When Ni4AuS8 (F-43m) is calculated with r2SCAN, the reflectance (450 nm) is 42 %, the reflectance (550 nm) is 48 %, the reflectance (633 nm) is 51 % and the reflectance (650 nm) is 51 %.
When Cl<sub>6</sub>LaNaPb (P-31c) is calculated with r²SCAN+rVV10, the formation energy is -2.2 eV/atom.
We ran r²SCAN+U on Ca<sub>2</sub>Cr<sub>2</sub>O<sub>7</sub> (C2/m) and found that its vibrational free energy (50 K) is 66 meV/atom, its vibrational free energy (100 K) is 64 meV/atom, its vibrational free energy (200 K) is 53 meV/atom, its vibrational free energy (298 K) is 35 meV/atom, its vibrational free energy (600 K) is -58 meV/atom and its vibrational free energy (1000 K) is -237 meV/atom.
When Al<sub>3</sub>As<sub>2</sub>GaPSb (Pm) ((001) biaxial strain, ε = +0.5%) is calculated with M11, the calculated band gap is 5.0 eV.
When cubic DyCu4In (F-43m) is calculated with r²SCAN + SOC (remark: The undoped crystal's own electrons and holes change the coefficient by 10 μV/K or more up to 10²¹ per cm³ at 300 K, up to 10²¹ at 600 K and up to 10²¹ at 900 K, and the second set's often at heavier doping and lower temperature too. Those values hang on the overlap, and on giving electrons and holes the same relaxation time. r2SCAN can close a real gap. In the DFT code and without spin-orbit coupling, HSE06 gives these bands no gap), the undoped conductivity over relaxation time (300 K) is 27 ×10¹⁸ per Ω m s, the undoped conductivity over relaxation time (600 K) is 32 ×10¹⁸ per Ω m s and the undoped conductivity over relaxation time (900 K) is 41 ×10¹⁸ per Ω m s.
We ran r2SCAN on dihafnium nitride (R-3m) and found that its lowest optical phonon at the zone centre (negative if imaginary) is 117.6 cm⁻¹.
When Dy<sub>3</sub>S<sub>7</sub>Sc<sub>2</sub> (C2/m) is calculated with r2SCAN, the bulk modulus is 88 GPa.
When Au<sub>8</sub>Cu<sub>4</sub>Y (I4/mmm) is calculated with r2SCAN, the nearest neighbours (Cu–Cu) is 2.62 Å, the nearest neighbours (Cu–Au) is 2.64 Å and the nearest neighbours (Y–Au) is 3.05 Å.
We ran PBEsol on Ge<sub>2</sub>MoSi<sub>2</sub>Ti (Amm2) and found that its bulk modulus is 166 GPa.
When C<sub>16</sub>H<sub>6</sub>F<sub>10</sub>N<sub>2</sub> (P-1) is calculated with r²SCAN+rVV10, the elastic constant (C24) is -3.7 GPa, the elastic constant (C25) is -0.8 GPa, the elastic constant (C26) is 5.5 GPa, the elastic constant (C34) is -5.1 GPa, the elastic constant (C35) is -1.2 GPa and the elastic constant (C36) is 2.1 GPa.
When the (0 1 0) face of CdMg<sub>14</sub>O<sub>16</sub>Zn (Pmmm) (Mg<sub>3</sub>CdO<sub>4</sub>-terminated, with Mg<sub>4</sub>O<sub>4</sub> beneath, from the bulk band edges) is calculated with HSE06, the surface electron affinity is 0.2 eV.
We ran r²SCAN+U on La4CuMn3O12 (P-1) and found that its states at the Fermi level is 0.070 per eV per atom.
When Bi<sub>2</sub>Mg<sub>4</sub>Ni (I4/mcm) is calculated with r2SCAN, the states at the Fermi level is 0.44 per eV per atom.
When GaInSSe (Cm) is calculated with rVV10, the volume is 26 Å³/atom.
When Ge<sub>2</sub>In<sub>3</sub>IrSc<sub>3</sub> (P-62m) is calculated with r2SCAN, the bulk modulus is 99 GPa.
We ran optB86b-vdW on MoSi<sub>2</sub>Ta<sub>5</sub> (P-4m2) (remark: doubtful: it includes the strain energy of another functional's geometry) and found that its formation energy is -0.3 eV/atom.